| compound | symmetry | system | method | remark | result | experiment |
|---|---|---|---|---|---|---|
| alpha-cristobalite SiO2 | P41212 | - | r2SCAN | - | crystallographic density Dx 2.32 g/cm³; energy above the convex hull of competing phases 7 meV/atom; E_coh 6.46 eV per atom | density = 2.3 g/cm³ (cristobalite, tetragonal), cohesive energy = 6.4 eV per atom (α-cristobalite) |
| YMoN3 | P21/m | at 300 K | r2SCAN | - | median mean free path (MFP) of heat-conducting phonons 59 nm; median phonon group velocity (heat-carrying modes) 3.2 km s⁻¹; κ-weighted median phonon relaxation time 16 ps | - |
| chalcopyrite CdSiAs2 | - | arsenic-on-cadmium antisite defect | r2SCAN with HSE06 band edges | - | emission bandwidth at 300 K for hole capture by a center of charge 0 0.34 eV | - |
| Rb21Ge5O4 | I-4 | - | PBEsol | - | volume 56.8 Å³/atom | - |
| wurtzite-derived Mg2SbN3 | - | - | r2SCAN | - | Debye temperature from elastic wave velocities 538.6 K | - |
| SrCaPdO3 | C2/m | - | r2SCAN | - | E above hull 33 meV/atom; E_coh 5.05 eV per atom; crystallographic density Dx 5.54 g/cm³ | - |
| Mg2TiO4 | Fd-3m | temperature: 300, mass of: Mg, mass: 50.9 | Boltzmann equation in PET-OMat, on a structure that the potential relaxed and DFT didn't, with Mg's mass set to 50.9 | - | proportion of lattice thermal conductivity due to intermode tunnelling at 300 K (Boltzmann transport, ML interatomic potential, modified mass for one element) 3.57 %; Γ_4ph/Γ_total of heat-carrying modes (300 K, MLIP-based BTE, modified mass for one element) 4.5 %; mean free path Λ50 at which the normalized cumulative κ_lat reaches 0.5 (BTE with an ML potential, one element's mass modified, T = 300 K) 71.3 nm; a-axis lattice thermal conductivity at 300 K (BTE, machine-learned potential, atomic mass of one element modified) 16.66 W/(m·K); lattice thermal conductivity along the b axis at 300 K from the Boltzmann transport equation using a machine-learning potential with the atomic mass of one element changed 16.66 W/(m·K); phonon thermal conductivity in the c direction at 300 K from the Boltzmann transport equation using a machine-learned interatomic potential, with one element's mass altered 16.66 W/(m·K) | - |
| Rh5PdGa4 | P4/mmm | - | r2SCAN | - | ε2^inter(3 eV) 12; ε2^inter(5 eV) 5.3 | - |
| SrCrF4 | I4/mcm | - | r2SCAN+U | without LO-TO splitting | ω_max(Γ) 475 cm^-1 | - |
| CaGeO3 perovskite | Pnma | (120) facet, O termination above O and Ca2Ge2O2, from the bulk band edges | r2SCAN | - | surface electron affinity 4.32 eV | - |
| NiW3(PO4)6 | P1 | - | r2SCAN+U | - | B/G 1.43; compressional wave velocity 5.21 km s⁻¹; transverse elastic wave velocity vt 3.13 km s⁻¹; vm 3.46 km s⁻¹; Debye temperature (ΘD) 432 K; κph,min 1.1 W/(m·K) | - |
| Ti5MoIr6 | Immm | - | r2SCAN | - | reflectance at a wavelength of 450 nm 58 %; reflectance at a wavelength of 550 nm 59 %; reflectance at a wavelength of 633 nm 59 %; reflectance at a wavelength of 650 nm 59 % | - |
| amorphous Hf56Ta27Al17 oxide | - | - | r2SCAN+rVV10 | a learned potential made the glass | average BEC of Al 3.03 e; average BEC of Hf 5.03 e; average BEC of O -2.38 e; average BEC of Ta 5.73 e | - |
| IrSb2 | P21/c | - | r2SCAN+rVV10 | - | maximum directional lattice thermal conductivity at 300 K from the Boltzmann transport equation with r2SCAN 21.59 W/(m·K) | - |
| K(100) on top of GeF2(100) | - | - | r2SCAN+rVV10 | this method failed a lab check: work of separation | ideal work of separation (W_sep) 1.91 J m-2 | - |
| Pt2B | Pnnm | - | r2SCAN | - | maximum ρλ over the transport axes 19.4 ×10⁻¹⁶ Ω m² | - |